O1 Zr3 in P6322, no. 182 by MACE-MPA-0 (machine-learned potential) => cell volume 146.3 Å³, number of atoms in the cell 8, volume per atom 18.29 Å³
Au1 Hf1 K1 Te3 in P21/m, no. 11 by r2SCAN+rVV10 => cell volume (Z = 2) 357.2 Å³, volume per atom 29.77 Å³
Cd1 Pb3 Se4 in P4/mmm, no. 123 by r2SCAN => cell volume 224.2 Å³, number of formula units Z 1
cubic tin monotelluride by rVV10 => cell volume (8 atoms) 270.1 Å³
ordered Mn4In0.5Ga0.5 in I4/mmm, no. 139 by r2SCAN => cell volume 615.2 Å³, number of atoms in the cell 40, volume per atom 15.38 Å³
palladium(IV) chloride (PdCl4) in I41md, no. 109 by PET-MAD-S 1.6 (machine-learned potential) => cell volume 454.0 Å³, number of formula units Z 4
Al2 As3 In2 P1 in C2/m, no. 12 by SOGGA => cell volume 311.7 Å³, number of atoms in the cell 16
Cs2CuAuCl6 in I4/mmm by SOGGA11 => cell volume (20 atoms) 907.8 Å³, volume per atom 45.39 Å³